First-principles data

formula, symmetry, system, theory, remark, surface energy σ [J/m²]
Al₃IrZr₂(022̄1) slab, No. 166, -, DFT-r2SCAN, -, 1.88
In₂PdSr₂(010) slab, No. 12, thickness t = 8.8 Å, PET-MAD-S 1.6 (machine-learned potential), -, 0.73
Nb₅Sb₂Si(011) slab, No. 62, -, r2SCAN+rVV10, perhaps lowered by a distortion, 1.56
HfO₄Sn(111) slab, No. 13, -, DFT-r2SCAN, -, 1.47
CaPtP, Pmc21, (120) surface, r2SCAN+rVV10, -, 1.40
Al₄CoNi₂(100) slab, No. 12, thickness t = 13.1 Å, WC, doubtful: it includes the strain energy of another functional's geometry, 1.78
Al₂CS(110) slab, No. 122, -, DFT-r2SCAN, -, 1.63
Ag2HgSiS4, Pna21, (011) surface, DFT-r2SCAN, perhaps lowered by a distortion, 0.30